PaIn3F8 (Pm-3m, #221) by r²SCAN shifted to the HSE06 gap -> direct-transition absorption onset at α = 10 × 10⁴ cm⁻¹ 3.19 eV, direct-transition absorption coefficient α(589 nm) 0.00 per μm, theoretical maximum power conversion efficiency of a 0.5 μm thick solar cell from direct absorption 3.5 %
Rb4SrNp3O12 (Im-3m) by r²SCAN shifted to the HSE06 gap -> direct-transition absorption onset at α = 10 × 10⁴ cm⁻¹ 4.32 eV, direct-transition absorption coefficient α(589 nm) 0.00 per μm, theoretical maximum power conversion efficiency of a 0.5 μm thick solar cell from direct absorption 0.0 %
NbInRa2O6 (Fm-3m, #225) by r²SCAN shifted to the HSE06 gap -> direct-transition absorption onset at α = 10 × 10⁴ cm⁻¹ 5.44 eV, direct-transition absorption coefficient α(589 nm) 0.00 per μm, theoretical maximum power conversion efficiency of a 0.5 μm thick solar cell from direct absorption 0.0 %
CoKRb2H6 (Fm-3m, #225) by r²SCAN shifted to the HSE06 gap -> direct-transition absorption onset at α = 10 × 10⁴ cm⁻¹ 6.24 eV, direct-transition absorption coefficient α(589 nm) 0.00 per μm, theoretical maximum power conversion efficiency of a 0.5 μm thick solar cell from direct absorption 0.0 %
Sr2P7I (P213, #198) by r²SCAN+rVV10 shifted to the HSE06 gap -> direct-transition absorption onset at α = 10 × 10⁴ cm⁻¹ 3.04 eV, direct-transition absorption coefficient α(589 nm) 0.00 per μm, theoretical maximum power conversion efficiency of a 0.5 μm thick solar cell from direct absorption 6.5 %
CrCs3H6 (Fm-3m, #225) by r²SCAN shifted to the HSE06 gap -> direct-transition absorption onset at α = 10 × 10⁴ cm⁻¹ 5.66 eV, direct-transition absorption coefficient α(589 nm) 0.00 per μm, theoretical maximum power conversion efficiency of a 0.5 μm thick solar cell from direct absorption 0.0 %
Rb2AgC2O6 (C2/m, #12) by r²SCAN shifted to the HSE06 gap -> direct-transition absorption onset at α = 10 × 10⁴ cm⁻¹ 1.83 eV, theoretical maximum power conversion efficiency of a 0.5 μm thick solar cell from direct absorption 25.4 %
AmRa2NaO6 (Fm-3m, #225) by r²SCAN shifted to the HSE06 gap -> direct-transition absorption onset at α = 10 × 10⁴ cm⁻¹ 4.50 eV, direct-transition absorption coefficient α(589 nm) 0.00 per μm, theoretical maximum power conversion efficiency of a 0.5 μm thick solar cell from direct absorption 0.0 %
tribarium silicate (P-43m, #215) by r²SCAN shifted to the HSE06 gap -> direct-transition absorption onset at α = 10 × 10⁴ cm⁻¹ 6.19 eV, direct-transition absorption coefficient α(589 nm) 0.00 per μm, theoretical maximum power conversion efficiency of a 0.5 μm thick solar cell from direct absorption 0.0 %
UK2SbO6 (Fm-3m, #225) by r²SCAN+U shifted to the HSE06 gap -> direct-transition absorption onset at α = 10 × 10⁴ cm⁻¹ 5.20 eV, direct-transition absorption coefficient α(589 nm) 0.00 per μm, theoretical maximum power conversion efficiency of a 0.5 μm thick solar cell from direct absorption 0.0 %
LiSrIrH6 (F-43m) by r²SCAN shifted to the HSE06 gap + SOC -> direct-transition absorption onset at α = 10 × 10⁴ cm⁻¹ 5.69 eV, direct-transition absorption coefficient α(589 nm) 0.00 per μm, theoretical maximum power conversion efficiency of a 0.5 μm thick solar cell from direct absorption 0.0 %
spinel cadmium ferrite (Fd-3m, #227) by r²SCAN+U shifted to the HSE06 gap -> direct-transition absorption onset at α = 10 × 10⁴ cm⁻¹ 3.58 eV, direct-transition absorption coefficient α(589 nm) 0.00 per μm, theoretical maximum power conversion efficiency of a 0.5 μm thick solar cell from direct absorption 1.4 %
Mo2LaCaO6 (Pm, #6) by r²SCAN+U shifted to the HSE06 gap -> direct-transition absorption onset at α = 10 × 10⁴ cm⁻¹ 1.82 eV, theoretical maximum power conversion efficiency of a 0.5 μm thick solar cell from direct absorption 26.5 %
K3TeF (Pm-3m, #221) by r²SCAN+rVV10 shifted to the HSE06 gap -> direct-transition absorption onset at α = 10 × 10⁴ cm⁻¹ 4.11 eV, direct-transition absorption coefficient α(589 nm) 0.00 per μm, theoretical maximum power conversion efficiency of a 0.5 μm thick solar cell from direct absorption 1.2 %
AlLaF6 (Fm-3m, #225) by r²SCAN shifted to the HSE06 gap -> direct-transition absorption onset at α = 10 × 10⁴ cm⁻¹ 9.45 eV, direct-transition absorption coefficient α(589 nm) 0.00 per μm, theoretical maximum power conversion efficiency of a 0.5 μm thick solar cell from direct absorption 0.0 %
AlTi2O5 (Cmcm) by r²SCAN+U shifted to the HSE06 gap -> direct-transition absorption onset at α = 10 × 10⁴ cm⁻¹ 0.70 eV, theoretical maximum power conversion efficiency of a 0.5 μm thick solar cell from direct absorption 13.7 %
IrRuKO6 (P312, #149) by r²SCAN shifted to the HSE06 gap -> direct-transition absorption onset at α = 10 × 10⁴ cm⁻¹ 1.94 eV, theoretical maximum power conversion efficiency of a 0.5 μm thick solar cell from direct absorption 27.5 %
UCsO3 (Pm-3m, #221) by r²SCAN+U shifted to the HSE06 gap -> direct-transition absorption onset at α = 10 × 10⁴ cm⁻¹ 4.72 eV, direct-transition absorption coefficient α(589 nm) 0.00 per μm, theoretical maximum power conversion efficiency of a 0.5 μm thick solar cell from direct absorption 0.0 %
pyrite-type cadmium peroxide by r²SCAN shifted to the HSE06 gap -> direct-transition absorption onset at α = 10 × 10⁴ cm⁻¹ 4.93 eV, direct-transition absorption coefficient α(589 nm) 0.00 per μm, theoretical maximum power conversion efficiency of a 0.5 μm thick solar cell from direct absorption 2.5 %
tribarium tungstate (Fm-3m, #225) by r²SCAN shifted to the HSE06 gap -> direct-transition absorption onset at α = 10 × 10⁴ cm⁻¹ 5.17 eV, direct-transition absorption coefficient α(589 nm) 0.00 per μm, theoretical maximum power conversion efficiency of a 0.5 μm thick solar cell from direct absorption 0.0 %